HSEsol predicts that ZnBe2Pt2S5 in I-4m2 has a unit cell volume (20 atoms) of 333.8 Å³.
PET-MAD-S 1.6+D3(BJ) (machine-learned potential) predicts that CdMgTe2 in I-42d has a unit cell volume of 539.7 Å³ and a number of atoms in the cell of 16.
r²SCAN predicts that CuSSbSi in R3m, #160 has a unit cell volume (hexagonal axes, Z = 3) of 262.1 Å³.
PBE+U predicts that Ba$_3$CoO$_8$Si$_2$ in P$\bar{3}$m1, #164 has a unit cell volume (14 atoms) of 203.8 Å³.